DFT results

[r²SCAN+D3(BJ)] Na2H11PO8 (space group Pmn21), -1.5% uniaxial strain along [100]: longest center-to-vertex distance in the H coordination polyhedron = 1.409 angstrom, avg. transverse strain εT = 0.411 %
[HSE06+D3] SnH4 (space group C2/c): longest center-to-vertex distance in the H coordination polyhedron = 1.705 angstrom